BaMgGe [P4/nmm], conduction electrons; HSE06 + spin-orbit coupling; Seebeck coefficient at 600 K (doping 1e+18 per cm³) 25 μV/K; Seebeck coefficient at 600 K (doping 1e+19 per cm³) 24 μV/K; Seebeck coefficient at 600 K (doping 1e+20 per cm³) 15 μV/K; Seebeck coefficient at 600 K (doping 1e+21 per cm³) -34 μV/K
InSbO4 [P21/c], electrons; HSE06 + spin-orbit coupling; Seebeck coefficient at 600 K (doping 1e+18 per cm³) -405 μV/K; Seebeck coefficient at 600 K (doping 1e+19 per cm³) -214 μV/K; Seebeck coefficient at 600 K (doping 1e+20 per cm³) -70 μV/K
La2SiO4Se [Pbcm], conduction electrons; r²SCAN + spin-orbit coupling (remark: The electrons are so heavy that they may hop rather than move in bands, which the calculation assumes); Seebeck coefficient at 600 K (doping 1e+18 per cm³) -794 μV/K; Seebeck coefficient at 600 K (doping 1e+19 per cm³) -595 μV/K; Seebeck coefficient at 600 K (doping 1e+20 per cm³) -398 μV/K; Seebeck coefficient at 600 K (doping 1e+21 per cm³) -204 μV/K
Mg(IO3)2 (magnesium iodate) [P21], conduction electrons; r²SCAN + spin-orbit coupling; Seebeck coefficient at 600 K (doping 1e+18 per cm³) -711 μV/K; Seebeck coefficient at 600 K (doping 1e+19 per cm³) -513 μV/K; Seebeck coefficient at 600 K (doping 1e+20 per cm³) -316 μV/K; Seebeck coefficient at 600 K (doping 1e+21 per cm³) -128 μV/K